Task: estimate the MACE-MPA-0 (machine-learned potential) result for the (010) surface plane of Y3NdS6 (P21/m, monoclinic) (slab thickness = 3.9 Å).
Answer: E_surf 0.43 J/m^2